DFT results

formula; symmetry; method; volume of the unit cell [Å³]; number of formula units Z
MoN; F-43m; DFT-PBEsol; 97.28; 4